Calculated properties

VCuF6 in P-1 | DFT (r2SCAN) | net magnetic moment per formula unit: 0.00 μB
Ag3PuCl8 in C2/m | r²SCAN+rVV10 | magnetic moment: 3.0 μB/formula unit